Simulation summary

When TlKO2 (space group P63/mmc) is calculated with r²SCAN, the volume of the unit cell (8 atoms) is 125.7 Å³.